First-principles data

LiFeSi$_{2}$O$_{6}$ pyroxene [#15] was studied in HSE06 (remark: not the ground state), where its cell volume equals 420.5 Å³ and its number of formula units Z equals 4.
SnSi [P21] was studied in r2SCAN, where its cell volume equals 290.6 Å³ and its number of formula units Z equals 6.
Within WC, CuHgAl$_{4}$ [#123] is found to have a cell volume of 107.1 Å³ and a number of formula units Z of 1.
Within PBEsol, WPtNi [Imm2] is found to have a cell volume (Z = 2) of 81.55 Å³.
C2Cl4F2 [Pnma] was studied in r2SCAN+D4, where its cell volume equals 667.8 Å³ and its number of formula units Z equals 4.
MgCd2ZnS3O [Pm] was studied in PBE, where its cell volume (8 atoms) equals 175.2 Å³.
Within r2SCAN, Ba2ZnSe3 [Pnma] is found to have a cell volume (Z = 4) of 722.2 Å³.
RuGaCl$_{6}$ [#148] was studied in SevenNet-l3i5 (machine-learned potential), where its cell volume (hexagonal axes, 24 atoms) equals 518.8 Å³.